Formula; Space group; System; Method; Mean isomer shift against a source in SmPd3 [mm/s]
Gd₂IrO₆; P2₁2₁2₁, No. 19; 155Gd nuclear gamma resonance (NGR) spectrum; r²SCAN; 0.53